- monoclinic Co3Cu2Mn3O16 [Cm, no. 8]: hybrid DFT (HSE06) sizes of the largest moments within atomic spheres (Mn) 2.62 μB, sizes of the largest moments within atomic spheres (Co) 0.97 μB, sizes of the largest moments within atomic spheres (O) 0.53 μB
- monoclinic CrO5P [Cc, no. 9]: hybrid DFT (HSE06) sizes of the largest moments within atomic spheres (Cr) 0.85 μB, sizes of the largest moments within atomic spheres (O) 0.22 μB
- tetragonal Cl5In3Mn [I4/mcm, no. 140]: hybrid DFT (HSE06) sizes of the largest moments within atomic spheres (Mn) 4.33 μB
- triclinic C5H10Cl3MoO2 [P-1, no. 2]: hybrid DFT (HSE06) sizes of the largest moments within atomic spheres (Mo) 0.38 μB
- InMo4Se8 [F-43m]: hybrid DFT (HSE06) sizes of the largest moments within atomic spheres (Mo) 0.25 μB
- cubic ClK4O12 [Im-3, no. 204]: hybrid DFT (HSE06) sizes of the largest moments within atomic spheres (O) 0.46 μB
- Cs3PdO2 [Pnnm]: hybrid DFT (HSE06) sizes of the largest moments within atomic spheres (Pd) 0.50 μB, sizes of the largest moments within atomic spheres (O) 0.21 μB
- monoclinic Ag2Cl8NiSr [P2/m, no. 10]: hybrid DFT (HSE06) sizes of the largest moments within atomic spheres (Ni) 1.61 μB, sizes of the largest moments within atomic spheres (Ag) 0.33 μB, sizes of the largest moments within atomic spheres (Cl) 0.17 μB